Compound; Space group; Theory; Result
VO2F; Pmm2; r²SCAN+U; "volume of the conventional unit cell (Z = 1) 57.76 Å³; volume per atom 14.44 Å³"
cubic AgSF6; Fm-3m; PBEsol; conventional cell volume (32 atoms) 539.0 Å³